Computed values

With HSE06 + spin-orbit coupling, we obtain for holes in the valence band of BaZn2(BO3)2 (space group P2_12_12_1) (remark: The holes are so heavy that they may hop rather than move in bands, which the calculation assumes) a peak τ-scaled power factor σS²/τ at 300 K of 7.7 ×10¹⁰ W/(m K² s), a peak τ-scaled power factor σS²/τ at 600 K of 7.7 ×10¹⁰ W/(m K² s) and a peak τ-scaled power factor σS²/τ at 900 K of 7.5 ×10¹⁰ W/(m K² s). With r²SCAN + spin-orbit coupling, we obtain for magnesium telluride (space group Pm-3n) a depth of the split-off band below the valence-band maximum of 0.16 eV, a valence-band spin splitting Δ_v of 0.00 meV, an α (VB spin splitting) of 0.00 eV Å, a spin-splitting energy ΔE (CB) of 0.00 meV and a spin-splitting parameter α of the conduction band of 0.00 eV Å. With r²SCAN+rVV10, we obtain for monoclinic ScAl3N4(010) [wurtzite (11-20)] on a cubic Si(111) substrate a minimum atom–atom distance between film and substrate of 1.78 Å and an interface dipole (ID) of -1.86 eV. With B3PW91, we obtain for the Sb_{Te} defect in indium bismuth telluride InBiTe (space group Pnma) (12.5% Sb-doped) (remark: doubtful) a calculated maximum gap around the Fermi energy of 0.798 eV, a net spin magnetisation per cell of 0.000 μB and a largest atomic spin magnetic moment of 0.000 μB. With r²SCAN, we obtain for Ti24Al8C32N (space group Cm) (spin polarization neglected) a theoretical density of 4.51 g/cm3, a cohesive energy of 6.57 eV/atom and a N(E_F) of 0.177 per eV per atom. With GGA-PBEsol, we obtain for the tantalum platinum silicide Ta2PtSi2 (space group Immm) (with the lattice vectors of Zr2PtSi2) a bulk modulus K of 140 GPa. Calculations on CaSnO3 (space group Pnma) with r²SCAN yield a 0 K compliance matrix element S11 of 4.33 1/TPa, a 0 K compliance matrix element S22 of 4.39 1/TPa, a 0 K compliance matrix element S33 of 4.99 1/TPa, a 0 K compliance matrix element S12 of -1.00 1/TPa, a 0 K compliance matrix element S13 of -1.56 1/TPa and a 0 K compliance matrix element S23 of -1.20 1/TPa. Calculations on the Se_{i} defect in zinc-blende cadmium selenide (space group F-43m) with HSE yield a (2+/+) defect level above the top of the valence band of 0.08 eV, a (2+/+) defect level below the bottom of the conduction band of 1.44 eV, a (+/0) defect level above the top of the valence band of 0.46 eV and a (+/0) defect level below the bottom of the conduction band of 1.06 eV. Calculations on amorphous 28.2Nb2O5–48.7TiO2–14.1WO3–9SiO2 (mol%) with r²SCAN+rVV10 (remark: a learned potential made the glass) yield a mass per unit volume of 4.29 g/cm3. With r²SCAN, we obtain for Sc4Ni3Ga16 (space group P4/mmm) a calculated band gap of 0.0 eV. Calculations on the (311) facet of SrCl2F4 (space group Fddd) with r²SCAN yield an E_surf of 0.2 J/m^2. Calculations on Sr2ZnO2Cl2 (space group I4/mmm) with r²SCAN yield an electron effective mass for density of states calculations of 0.44 m_0, a N_c at 300 K of 7.3e+18 cm⁻³, an energy separation to the next conduction band of 0.92 eV, a m_h* of 0.74 m_0, a m_h* (DOS) of 2.0 m_0 and an effective valence band density of states (300 K) of 6.9e+19 cm⁻³. With r²SCAN+rVV10, we obtain for the thallium lanthanum manganese sulfide Tl3La2MnS6 (space group C2/m) an avg. Bader vol. (Tl) of 29.9 Å³, an avg. Bader vol. (La) of 21.2 Å³, an avg. Bader vol. (Mn) of 11.2 Å³ and an avg. Bader vol. (S) of 28.4 Å³. With PET-OMAD-S (machine-learned potential), we obtain for the gold silver selenide AuAgSe4 (space group P2/c) a bulk modulus K of 42 GPa. Calculations on gallium hopping between interstitial positions in zinc-blende indium phosphide (+3 charge state) with RPA+ on r²SCAN's orbitals yield an E_mig for diffusion in three dimensions of 1.40 eV. Calculations on AcBeGeH (space group P3m1) with HSE yield a calculated band gap of 1.0 eV. With v2-sregTM, we obtain for FeSeO (space group P2_1/c) (-2.4% (100) biaxial strain) a calculated band gap of 1.1 eV. Calculations on the nickel palladium oxide NiPd2O3 (space group Pmna) with r²SCAN+U yield a theoretical density of 7.35 g/cm3 and a ΔE vs. competing phases of 69 meV atom⁻¹. Calculations on manganese antimonate (space group P321) with r²SCAN+U yield a bulk modulus K of 159 GPa. With r²SCAN, we obtain for rutile-type osmium dioxide a density of states within about 0.2 eV of the Fermi energy of 0.395 states/eV per atom, an intraband plasma frequency ω_p (isotropic average) of 3.430 eV, an unscreened plasma energy in the basal plane of 3.562 eV, an ω_p ∥ c of 3.150 eV, an orientation-averaged ρλ product of 16.86 10⁻¹⁶ Ω m² and an in-plane ρ_0 × λ (⊥ c) of 15.66 10⁻¹⁶ Ω m². With HSE, we obtain for the copper palladium oxide CuPdO2 (space group Pmmm) a size of the largest magnetic moment inside any copper atomic sphere of 0.68 μB. Calculations on the manganese cobalt nitride MnCo3N (space group Pm-3m) with r²SCAN yield a m(Mn) of 3.88 μB, a m(Co) of 1.46 μB and a m(N) of 0.16 μB. Calculations on Y2Pt4AlSi3 (space group P-4m2) with r²SCAN yield an average volume per atom of 17 Å³ per atom. With r²SCAN, we obtain for Ta3VMn4 (space group P4/mmm) a Ta 5d partial density of states at the Fermi level per eV per Ta atom of 0.27, a V 3d partial density of states at the Fermi level per eV per V atom of 0.28 and a Mn 3d partial density of states at the Fermi level per eV per Mn atom of 0.36.